First-principles data

rhombohedral (NO)(AsF6) (nitrosonium hexafluoroarsenate) in No. 146; BSE on r2SCAN; X-ray linear dichroism (XLD) at the oxygen K edge 15.31 Mb; energy of the first O K-edge peak below the conduction band minimum (BSE) 7.8 eV